1. PbBiCu4FeS6 (space group Pmc21, No. 26): r2SCAN shifted to the HSE06 gap calculated onset above band gap 0.14 eV, onset of direct absorption at 10 per μm 1.80 eV, direct absorption at 589 nm 19 per μm, efficiency of an ideal solar cell 0.5 μm thick by direct absorption 28.2 %
2. LiBO2 (space group I-42d), Si on B's site, in the growth that favours it most: r2SCAN with HSE06 band edges formation energy with Fermi level in mid gap 1.19 eV
3. AgNp2I8 (space group C2/m): r2SCAN+rVV10 magnetisation 0.20 T, spin polarisation at Fermi level 95 %
4. BiSbS3 (space group C2/m, No. 12), two-dimensional structure, number of layers: 1: rev-vdW-DF2 cleavage energy 0.29 J/m2
5. Fm-3m TiN(100) on C2/m Ga2O3(100): r2SCAN+rVV10 (remark: this method failed a lab check: work of separation) work of separation 2.24 J/m²
6. La7SbAs5 (space group Cmcm): r2SCAN+rVV10 nearest neighbours (La–As) 2.93 Å, nearest neighbours (La–Sb) 3.23 Å
7. Sc5Mg2 (space group I4/mmm, No. 139): r²SCAN reflectance (450 nm) 46 %, reflectance (550 nm) 57 %, reflectance (633 nm) 57 %, reflectance (650 nm) 57 %
8. Y2Ag15Zn2 (space group R-3m, No. 166): r²SCAN width of hyperbolic range 0.00 eV, mean interband ε2 from 800 to 2500 nm 44
9. Na2CdSnCl6 (space group R3, No. 146), neutral chlorine interstitial, 40-atom supercell, elemental reference states: HSE (remark: doubtful: it includes the strain energy of another functional's geometry) formation energy 1.25 eV
10. Pb7SnTe8 (space group Fm-3m, No. 225): r²SCAN band gap's slope at 300 K (by vibrations at a fixed lattice) 0.02 meV/K, band gap's zero point shift (by vibrations at a fixed lattice) -22 meV, band gap's shift at 300 K (by vibrations at a fixed lattice) -14 meV
11. Rh2Ir (space group Cmcm, No. 63): r²SCAN formation energy -0.02 eV/atom
12. MgZn7Se8 (space group F-43m), (100) surface: r²SCAN surface energy 0.57 J/m2
13. UAu2Al2 (space group P4/nmm): r²SCAN nearest neighbours (Au–Al) 2.49 Å, nearest neighbours (U–Al) 3.30 Å
14. Pd8Zn2Al (space group C2/m, No. 12): r²SCAN mean Bader basin volume (Pd) 16.3 Å³, mean Bader basin volume (Zn) 11.1 Å³, mean Bader basin volume (Al) 7.1 Å³
15. Hf4GaC2S (space group P-6m2): r²SCAN mean Bader charge (Hf) 1.76 e, mean Bader charge (Ga) -1.09 e, mean Bader charge (C) -2.28 e, mean Bader charge (S) -1.42 e
16. glassy GeSbTeSe (atomic ratio Ge:Sb:Te:Se = 24:43:7:26): r2SCAN+rVV10 (remark: a learned potential made the glass) density 5.55 g/cm³